Within r2SCAN, Ra3In2O5Cl2 (I4/mmm) is found to have a cv at 298 K of 0.253 J/(g K).
Pm2O3 (P-3m1) was studied in r2SCAN, where its cv at 298 K equals 0.307 J/(g K).
Within r2SCAN+rVV10, Rb2In2As2O (C2/m) is found to have a cv at 298 K of 0.292 J/(g K).